DFT results

[r2SCAN+rVV10] rosiaite-type nickel antimonate: conventional cell volume (Z = 1) = 101.3 Å³
[DFT (PBEsol)] Cd2SSe [#166]: conventional cell volume (hexagonal axes) = 253.0 Å³, number of formula units Z = 3, volume per atom = 21.08 Å³